DFT results

* ordered Pd3In0.5Ga0.5 in P4/mmm, no. 123: r²SCAN elastic constant (C11) 185 GPa, elastic constant (C12) 158 GPa, elastic constant (C13) 159 GPa, elastic constant (C33) 186 GPa, elastic constant (C44) 69.8 GPa, elastic constant (C66) 67.8 GPa
* InPO4·H2O in P-1, no. 2: r²SCAN rms displacement at 298 K (In, a) 0.074 Å, rms displacement at 298 K (In, b) 0.077 Å, rms displacement at 298 K (In, c) 0.074 Å, rms displacement at 298 K (H, a) 0.141 Å, rms displacement at 298 K (H, b) 0.139 Å, rms displacement at 298 K (H, c) 0.217 Å
* MoTe2Se2Br in P-1: r²SCAN+rVV10 energy above hull 45 meV/atom, cohesive energy 3.41 eV/atom, density 5.86 g/cm³, formation energy with spin-orbit coupling -0.418 eV/atom
* ThTe2Cl2 in C2/m: HSE computed least direct gap 1.56 eV, density 4.93 g/cm³, energy above competing phases 18 meV/atom
* YSc2Ag2 in P4/mbm: r²SCAN states at the Fermi level 1.03 per eV per atom
* Sc8CP3Se3 in R-3m, no. 166: r²SCAN computed band gap 0.0 eV
* ZnSnAsP in Cc, no. 9: r²SCAN + spin-orbit coupling (remark: The undoped crystal's own electrons and holes change the coefficient by 10 μV/K or more up to 10¹⁸ per cm³ at 900 K, and the second set's often at heavier doping and lower temperature too. Those values hang on the gap, and on giving electrons and holes the same relaxation time. r2SCAN usually makes a gap too narrow. HSE06 gives these bands a gap of 1.14 eV) undoped conductivity over relaxation time (best conducting, 600 K) 0.0032 ×10¹⁸ per Ω m s, undoped conductivity over relaxation time (best conducting, 900 K) 0.062 ×10¹⁸ per Ω m s, undoped conductivity over relaxation time (second, 600 K) 0.0027 ×10¹⁸ per Ω m s, undoped conductivity over relaxation time (second, 900 K) 0.054 ×10¹⁸ per Ω m s, undoped conductivity over relaxation time (third, 600 K) 0.0024 ×10¹⁸ per Ω m s, undoped conductivity over relaxation time (third, 900 K) 0.047 ×10¹⁸ per Ω m s
* non-crystalline Si73C27 (at.%, mass density 2.174 g cm⁻³): r²SCAN with HSE06's shift (remark: a learned potential made the glass; this method failed a lab check: refractive index) refractive index at 633 nm 3.515